DFT results

| compound | symmetry | method | highest ρλ among the transport axes [10⁻¹⁶ Ω m²] | current spin polarization (I_maj − I_min)/(I_maj + I_min) [%] |
|---|---|---|---|---|
| Ta4NiC | P4/mcc | a sum over the Fermi surface (r2SCAN on LDA's structure, without spin-orbit coupling) | 19.1 | 0.0 |